{"formula": "Au2(Se2O5)(SeO3)2", "sg": "C2/c", "case": "substitutional Cl on the O site, Wyckoff position 8f (0.13, 0.05, 0.75), chemical potentials set by the host's decomposition products", "xc": "r2SCAN with HSE06 band edges", "remark": "further charges may be stable", "defect formation energy at mid-gap [eV]": 1.34}
{"formula": "Ga2AlN3", "sg": "Imm2", "case": "substitutional Si on the Ga site, growth conditions giving the lowest defect formation energy", "xc": "r2SCAN with HSE06 band edges", "defect formation energy at mid-gap [eV]": -0.52}
{"formula": "BiCuO2", "sg": "P21/m", "case": "O vacancy, Wyckoff site 2e at 0.8, 0.25, 0.92, growth conditions giving the lowest defect formation energy", "xc": "r2SCAN+rVV10 with HSE06 band edges", "remark": "further charges may be stable", "defect formation energy at mid-gap [eV]": 1.68}
{"formula": "CaTa2O(P4O13)(P2O7)", "sg": "C2/m", "case": "substitutional Li on the Ca site, growth conditions giving the lowest defect formation energy", "xc": "r2SCAN with HSE06 band edges", "remark": "further charges may be stable", "defect formation energy at mid-gap [eV]": 1.23}
{"formula": "LiAg2PS4", "sg": "I-42m", "case": "substitutional N on the S site, growth conditions giving the lowest defect formation energy", "xc": "r2SCAN with HSE06 band edges", "remark": "further charges may be stable", "defect formation energy at mid-gap [eV]": 1.91}
{"formula": "Cu2O3", "sg": "Fdd2", "case": "O vacancy, Wyckoff position 16b (0.02, 0.33, 0.12), chemical potentials fixed by the host's decomposition products", "xc": "r2SCAN with HSE06 band edges", "remark": "further charges may be stable", "defect formation energy at mid-gap [eV]": -0.47}
{"formula": "Ba2TiSi2O8", "sg": "P4bm", "case": "interstitial O, in the growth that favours it most", "xc": "r2SCAN with HSE06 band edges", "defect formation energy at mid-gap [eV]": 1.42}
{"formula": "CuPt-ordered GaAs0.5P0.5", "case": "substitutional Si on the Ga site, Wyck. 3a, frac. coords. 0 0 0, most defect-favoring growth limit", "xc": "r2SCAN with HSE06 band edges", "defect formation energy at mid-gap [eV]": 0.36}
{"formula": "brannerite CdV2O6", "case": "substitutional Ni on the vanadium site, growth conditions giving the lowest defect formation energy", "xc": "r2SCAN with HSE06 band edges", "defect formation energy at mid-gap [eV]": 3.47}
{"formula": "Sr2ScGaO5", "sg": "Ima2", "case": "substitutional Si on the Ga site, growth conditions giving the lowest defect formation energy", "xc": "r2SCAN with HSE06 band edges", "defect formation energy at mid-gap [eV]": 0.15}
{"formula": "ordered Cd0.75Zn0.25Te", "sg": "I-42m", "case": "Te on the Zn site, growth conditions giving the lowest defect formation energy", "xc": "r2SCAN+rVV10 with HSE06 band edges", "remark": "further charges may be stable", "defect formation energy at mid-gap [eV]": 1.57}
{"formula": "kesterite Ag2ZnSnS4", "case": "Ag vacancy, growth environment most conducive to this defect, lattice site 2c (0, 0.5, 0.25)", "xc": "r2SCAN with HSE06 band edges", "defect formation energy at mid-gap [eV]": 0.52}